First-principles data

At the r²SCAN level, trigonal PbYBiO6 in P312 shows a net magnetic moment of 0.00 μB per formula unit. At the r²SCAN level, FeCoIrGa in F-43m shows a total magnetic moment of 5.0 μB per formula unit. According to r2SCAN+rVV10, trigonal RhPdBi2 in P-3m1 has a net magnetic moment of 0.00 μB/formula unit. According to GGA-PBE, corundum-type Co4Nb2O9 (remark: in its own antiferromagnetic order) has a net moment per formula unit of 0.00 μB. At the GGA-PBEsol level, Ti4Ru2Fe4Ir2ZnGa3 in Fmm2 (remark: another spin order may be lower) shows a magnetic moment of 2.21 μB per formula unit. According to r²SCAN, monoclinic IrSb2 in P2_1/c has a total spin moment per formula unit of 0.00 μB. At the r²SCAN level, tetragonal AlTi4N5 in I4/mmm shows a total spin moment of 0.00 μB per formula unit. According to r²SCAN, orthorhombic CuSeF in Pmn2_1 has a magnetic moment per formula unit of 0.00 μB. According to GGA-PBE, hexagonal UCu2Sn in P6_3/mmc has a magnetic moment of 0.00 μB per formula unit. According to r²SCAN, LuNiPb in Pnma has a total spin moment of 0.00 μB/formula unit. According to GGA-PBEsol, hexagonal W2MoCrN4 in P-62m has a total magnetic moment per formula unit of 0.09 μB. According to WC, rhombohedral ZrCrN2 in R-3m (remark: another spin order may be lower) has a magnetic moment of 2.01 μB per formula unit.